Computed values

With r2SCAN, we obtain for SrCa3O4 (Pm-3m) a formation energy of -3.14 eV/atom.

With r2SCAN, we obtain for PaK2Si3O9 (P63/m) an energy above hull of 0.0 meV/atom, a cohesive energy of 6.23 eV/atom, a density of 3.86 g/cm³ and a formation energy with spin-orbit coupling of -3.049 eV/atom.